First-principles data

Within HSE06, Cs3MnO4 (space group I-42m) is found to have a conventional cell volume (Z = 2) of 387.7 Å³. Within r²SCAN, La4 O9 Y2 (space group P-3m1, no. 164) is found to have a conventional cell volume (15 atoms) of 232.2 Å³. Within PBEsol, C1 Ga1 Mg3 (space group Pm-3m, no. 221) is found to have a conventional cell volume of 83.56 Å³ and a number of atoms in the cell of 5. Within SevenNet-0 (machine-learned potential), BiSc2AlN4 (space group Pmmm) is found to have a conventional cell volume of 95.94 Å³, a number of formula units Z of 1 and a volume per atom of 11.99 Å³. Ga3 N2 (space group Pm, no. 6) was studied in r²SCAN, where its conventional cell volume (80 atoms) equals 1035 Å³ and its volume per atom equals 12.94 Å³. Ba2 S8 Zr3 (space group C2/m, no. 12) was studied in r²SCAN+rVV10, where its conventional cell volume (26 atoms) equals 711.4 Å³. Within r²SCAN, N2 Nb1 Ru1 Zr1 (space group R3m, no. 160) is found to have a conventional cell volume (hexagonal axes, 15 atoms) of 187.0 Å³. C1 Rh1 V2 (space group P6_3/mmc, no. 194) was studied in PET-OMat-S (machine-learned potential), where its conventional cell volume equals 92.76 Å³, its number of formula units Z equals 2 and its volume per atom equals 11.60 Å³. Ga3NAs2 (space group I-4m2) was studied in PBEsol, where its conventional cell volume (Z = 2) equals 219.6 Å³. Within HSE06, wurtzite GaAs (space group P63mc) is found to have a conventional cell volume of 91.43 Å³ and a number of formula units Z of 2. Within r²SCAN, Hf1 Mo1 Zn1 Zr1 (space group P4mm, no. 99) is found to have a conventional cell volume (4 atoms) of 73.69 Å³. Within PBEsol, Ba2 O9 Sr1 Zr3 (space group P4/mmm, no. 123) is found to have a conventional cell volume of 216.9 Å³ and a number of formula units Z of 1.